First-principles data

cubic ZrFe$_{4}$Pd in F$\bar{4}$3m, No. 216; OFR2; unit cell volume (24 atoms) 317.2 Å³
orthorhombic Y$_{2}$VTe$_{5}$ in Pbam, No. 55; r²SCAN+rVV10; unit cell volume (16 atoms) 445.0 Å³
Ti2O3 in Immm; DFT-HSE06; unit cell volume (Z = 2) 103.9 Å³
orthorhombic SrCa$_{2}$Ag$_{2}$ in Cmmm, No. 65; DFT-r2SCAN; cell volume V 324.5 Å³; number of atoms in the cell 10
orthorhombic lithium chloride monoammoniate in Cmc2$_{1}$, No. 36; r²SCAN+rVV10; conventional cell volume 279.4 Å³; number of atoms in the cell 24; volume per atom 11.64 Å³
orthorhombic silver thiocyanate; DFT-r2SCAN; unit cell volume 323.7 Å³; number of atoms in the cell 16
D022 hafnium trialuminide; PET-OMat-S (machine-learned potential); volume of the unit cell (Z = 2) 138.7 Å³
monoclinic Ba$_{2}$Sc$_{2}$O$_{5}$ in C2/m, No. 12; DFT-r2SCAN; volume of the conventional unit cell 297.7 Å³; number of atoms in the cell 18
orthorhombic ScZnSn in Cmcm, No. 63; HSEsol; cell volume V (Z = 4) 231.9 Å³
trigonal KPrMgCdS$_{4}$ in P3m1, No. 156; DFT-r2SCAN; unit cell volume (8 atoms) 210.6 Å³; volume per atom 26.33 Å³
monoclinic Ga$_{2}$AlNAs$_{2}$ in Cm, No. 8; DFT-r2SCAN; unit cell volume (12 atoms) 218.9 Å³
Zn2SSe in R3m; DFT-PBE; unit-cell volume (hexagonal axes, 12 atoms) 261.8 Å³